First-principles data

TaNbN2 [P-6, hexagonal] by PET-OMat-S (machine-learned potential) → elastic stiffness constant C44 178.2 GPa, Poisson's ratio (Hill) 0.266, v_L (polycrystal) 7.025 km s⁻¹, transverse elastic wave velocity in the polycrystal 3.967 km s⁻¹, θ_D^el 579.9 K
MgB2Se4 [I4/m] by DFT-PBEsol → conduction-band effective mass 0.47 mₑ
Ca2IrCuN [P4/mmm] by DFT-r2SCAN → first-neighbor distance r(Ir–N) 1.88 Å, first-neighbor distance r(Ca–N) 2.49 Å, first-neighbor distance r(Ca–Cu) 3.12 Å
KLiSeO4 [Imm2, orthorhombic] by AFQMC → cohesive energy (E_coh) 3.848 eV atom⁻¹
(10-10) Co2Al5 surface [P63/mmc, hexagonal], 2 Al termination above Al and, on the other side, Al termination above 2 Co by DFT-r2SCAN → avg. surface energy γ_s 1.79 J m-2, mean direction-averaged surface stress (tensile positive) 2.5 N/m
Si3As2H6 [I-43m], (310) surface by DFT-r2SCAN → E_surf 0.01 J m-2
Y6NbSe12 [R-3, rhombohedral] by DFT-r2SCAN → lowest optical-branch frequency at the BZ center (negative for an imaginary mode) -47.09 cm-1
TiVMo3 [Cmcm] by DFT-r2SCAN → B_0 218 GPa
Na2YAgI6 [R3, rhombohedral] by DFT-PBEsol → elastic stiffness constant C33 10.76 GPa, elastic stiffness constant C44 3.59 GPa, Poisson's ratio (Hill) 0.335, v_L (polycrystal) 1.947 km s⁻¹, transverse elastic wave velocity in the polycrystal 0.971 km s⁻¹, θ_D^el 96.73 K
Ag2GeSiSe4 [Pmn21, orthorhombic] by r²SCAN+rVV10 shifted to the HSE06 gap → calculated onset energy in excess of the band gap E_g 0.34 eV, direct absorption edge (α = 10 μm⁻¹) 2.32 eV, 589 nm absorption coefficient due to k-conserving transitions 0.00 per μm, ideal PCE at 0.5 μm absorber thickness (direct transitions only) 14.2 %
SrCaNi2As2 [P-3m1, trigonal] by DFT-r2SCAN → perceptual lightness L* 70, CIE a* -4, CIE b* 8, C* value in CIELAB color space 9
Mo3NiB3 [Cmcm] by r²SCAN+DMFT at 600 K with a fixed double counting → magnetic-ion character at the poorer band edge in DMFT, set to 0 if gapless or if a wide band determines the gap 0.00 %
LiIrS2 [P-3m1, trigonal] by DFT-PBEsol (remark: doubtful) → low-frequency dielectric constant 16.2
YFeGa [C2/m, monoclinic] by r²SCAN+SOC → magnetocrystalline energy 0.15 meV per magnetic atom, dimensionless magnetic hardness (κ) 2.02, BH_max limit 26 kJ/m³, spin contribution to the magnetization 0.36 T
Mg2ZnO3 [I4/mmm, tetragonal] by PBE0 → calculated direct band gap 5.903 eV
glassy Nb–O (28.6 at.% Nb and 71.4 at.% O), nickel in an interstitial position, average over sites by DFT-HSE06 (remark: this method failed its lab check; a learned potential made the glass; only 2 of 6 sites gave a value) → effective Hubbard correlation energy U of the defect in the +1 charge state 0.58 eV